First-principles data

crystal  space group  case  theory  remark  result
Cd3TeS2  #43  S vacancy, 8a (0, 0, 0.14)  hybrid DFT (HSE06)  further charges may be stable  (0/+2) thermodynamic transition level above the valence band edge 1.07 eV; (0/+2) thermodynamic transition level below the conduction band edge 0.60 eV
BiCo(PO4)2  #164  -  r2SCAN+U  -  electric field gradient V_zz at Bi -28.1 ×10²¹ V/m²; EFG asymmetry parameter η at the Bi site 0.00; abs(C_Q) for Bi 287 MHz; max. NQR freq. (Bi) 47.8 MHz; electric field gradient V_zz at Co -22.9 ×10²¹ V/m²; EFG asymmetry parameter η at the Co site 0.10
W3S2Se2Te2  #156  under biaxial strain of -3% in the (0001) plane  r2SCAN+D3(BJ)  -  cell length a 3.222 Å; c-axis length 20.69 Å; density 9.182 g/cm^3; mean NN distance 2.539 Å; smallest first-neighbour distance of tungsten 2.417 Å; largest W–ligand distance in the first coordination shell 2.683 Å
Zr3WN6  #36  -  hybrid DFT (HSE06)  -  cell volume per atom 12 A^3/atom
orthorhombic BaCu2Se2  -  H at an interstitial site, growth conditions giving the lowest defect formation energy  r2SCAN with HSE06 band edges  -  formation energy at the VBM for charge state +1 1.39 eV; formation energy at the VBM for charge state 0 1.91 eV; formation energy at the VBM for charge state -1 2.76 eV
ScIn3S6  #11  absolute temperature 300 K  DFT (r2SCAN)  -  cutoff frequency for 50% of the phonon heat transport in 100 nm grains 47 cm⁻¹; cutoff frequency for 90% of the phonon heat transport in 100 nm grains 149 cm⁻¹
CsKMg2As2  #99  -  r2SCAN+rVV10  -  E above hull 16 meV per atom; cohesive energy (E_coh) 2.75 eV per atom; density 3.56 g/cm^3
Pd2Pt4Cu  #12  -  DFT (r2SCAN)  -  optical reflectivity R at 450 nm 69 %; optical reflectivity R at 550 nm 74 %; optical reflectivity R at 633 nm 76 %; optical reflectivity R at 650 nm 77 %